Computed values

Within r2SCAN meta-GGA, Mg3VO4 (#13) is found to have a lowest optical phonon frequency at Γ (imaginary shown as negative) of 205.1 cm-1.
Within r2SCAN meta-GGA, GePN3 (P21) is found to have an energy above the hull (EAH) of 24 meV per atom, an atomization energy per atom of 4.60 eV/atom and a D_calc of 4.05 g/cc.
SrCuIn5 (P4/mmm) was studied in r2SCAN meta-GGA, where its Drude plasma energy ħΩ_p equals 5.93 eV, its rms electron group velocity at E_F equals 8.44 ×10⁵ m/s, its product of resistivity and mean free path equals 13.0 ×10⁻¹⁶ Ω m², its minimum unscreened plasma frequency equals 5.22 eV, its maximum Drude plasma frequency equals 6.25 eV and its resistivity × MFP along the best axis equals 12.2 ×10⁻¹⁶ Ω m².
Within PET-MAD-S 1.6 (machine-learned potential), Pb5SSe2Te2 (R3m) is found to have a bulk modulus B of 45 GPa.
Within r²SCAN+U, Pb5MnSb2O11 (#63) is found to have an energy above the hull (EAH) of 0.0 meV per atom, a D_calc of 8.67 g/cc and a DFT+SOC formation energy of -1.496 eV/atom.
Within r2SCAN meta-GGA, Zr5BiP2 (#140) is found to have a CIELAB lightness L* of 75, an a* coordinate in CIELAB color space of 2, a CIE 1976 b* coordinate of 7 and a C*_ab of 7.
a hexagonal Ti(0001)/rhombohedral Al2O3(01-12) junction was studied in r²SCAN+rVV10, where its minimum interfacial distance equals 2.02 angstrom and its dipole potential step across the interface equals 1.94 eV.
Pd2Ag2Ga7 (#12) was studied in r2SCAN meta-GGA, where its minimum Pd–Ga interatomic distance equals 2.49 angstrom and its minimum Ag–Ga interatomic distance equals 2.77 angstrom.
Within r2SCAN meta-GGA, RuRh3Ga4 (#123) is found to have a PDOS(E_F) of ruthenium 4d orbitals per eV per atom of Ru of 0.27, a PDOS(E_F) of rhodium 4d orbitals per eV per atom of Rh of 0.29, a PDOS(E_F) of gallium 4s orbitals per eV per atom of Ga of 0.027 and a PDOS(E_F) of gallium 4p orbitals per eV per atom of Ga of 0.077.
Within r²SCAN+U, Mn2Fe(PO4)3 (#15) (300 K) is found to have a phonon frequency at which cumulative κ_lat reaches 90% of the total of 351 cm-1.
Within HSE06 hybrid DFT, an As-on-Ti substitution (As_Ti) in TiO2 glass (mean across sites) (remark: this method failed its lab check; a learned potential made the glass) is found to have a (+/0) charge transition level above the VBM of 3.62 eV, a (+/0) charge transition level below the CBM of 0.62 eV, a (0/-) charge transition level above the VBM of 2.52 eV, a (0/-) charge transition level below the CBM of 1.72 eV, a (+/-) charge transition level above the VBM of 3.07 eV and a (+/-) charge transition level below the CBM of 1.17 eV.
Within DFT (PBEsol), GeSiC2 (P-4m2) (+1.2% biaxial strain in the (001) plane) is found to have an average volume per atom of 11.3 Å³ per atom.